Simulation summary

r2SCAN run on CaCu₃Mn₂Ru₂O₁₂ (#201) finished: unit cell volume = 392.0 Å³, number of formula units Z = 2, volume per atom = 9.800 Å³
PET-MAD-S 1.6+D3(BJ) (machine-learned potential) run on Sn₂S₃Se (#156) finished: unit cell volume = 142.7 Å³, number of formula units Z = 1, volume per atom = 23.78 Å³
r2SCAN+rVV10 run on BiGeSe₄ (#18) finished: unit cell volume = 685.9 Å³, number of formula units Z = 4
MS2 run on AlAuB₄ (#191) finished: unit cell volume (Z = 1) = 56.28 Å³
LDA run on cubic Ca₃PCl₃ finished: unit cell volume = 170.3 Å³, number of atoms in the cell = 7, volume per atom = 24.33 Å³
r2SCAN run on Ce3Pt4 (R-3) finished: unit cell volume (hexagonal axes, Z = 6) = 932.8 Å³
PET-OMAD-S (machine-learned potential) run on SrCaPd₂Sn₄Si₂ (#5) (remark: doubtful: it relaxed to a cell whose proportions differ from the given one's by over 8%) finished: unit cell volume = 458.0 Å³, number of atoms in the cell = 20
PBEsol run on Al₅P₂AsBi₂ (#119) finished: unit cell volume = 500.1 Å³, number of formula units Z = 2
r2SCAN run on beta-Sr2SiO4 (P21/c) finished: unit cell volume = 391.4 Å³, number of atoms in the cell = 28
r2SCAN run on WSe₃O₁₂ (#5) finished: unit cell volume (Z = 2) = 310.4 Å³, volume per atom = 9.701 Å³
HSE06 run on MoNiCu (I4mm) finished: unit cell volume = 74.83 Å³, number of atoms in the cell = 6, volume per atom = 12.47 Å³
PBE run on Ga₅AlP₅N (#8) finished: unit cell volume = 458.4 Å³, number of formula units Z = 2, volume per atom = 19.10 Å³